First-principles data

compound, symmetry, method, result
tetragonal ZrV5Ir2, "P-4m2, tetragonal", PET-MAD-S 1.6 (machine-learned potential), unit cell volume 117.0 Å³; number of formula units Z 1; volume per atom 14.63 Å³
trigonal HgPbS, "P3m1, trigonal", SCAN+rVV10, unit cell volume (3 atoms) 83.86 Å³
hexagonal lanthanum(III) chloride, -, PET-OMAD-S+D3(BJ) (machine-learned potential), unit cell volume 207.0 Å³; number of formula units Z 2; volume per atom 25.88 Å³
CePm2PN5, I4/mcm, r²SCAN, cell volume 472.0 Å³; number of formula units Z 4; volume per atom 13.11 Å³
tetragonal Ti2V5Al, "P4/mmm, tetragonal", r²SCAN, unit cell volume (8 atoms) 121.9 Å³
orthorhombic CaIn2Zn2, "Fmmm, orthorhombic", rMS-RPBEl, unit cell volume 456.9 Å³; number of atoms in the cell 20
trigonal K2ThSb2, "P-3m1, trigonal", r2SCAN+D3(BJ)-ATM+SOC, conventional cell volume 185.2 Å³; number of atoms in the cell 5
olivine magnesium orthosilicate, -, r²SCAN, unit cell volume 287.6 Å³; number of atoms in the cell 28
Al4NP2As, Amm2, PET-OMAD-S (machine-learned potential), cell volume (16 atoms) 288.5 Å³
orthorhombic In2AlN2Sb, "Imm2, orthorhombic", r²SCAN, conventional cell volume 227.6 Å³; number of formula units Z 2
monoclinic Si5Ge7, "C2, monoclinic", GFN1-xTB (tight binding), unit cell volume (24 atoms) 513.9 Å³; volume per atom 21.41 Å³
orthorhombic Gd3Sn7, "Cmmm, orthorhombic", r²SCAN, unit cell volume 528.1 Å³; number of atoms in the cell 20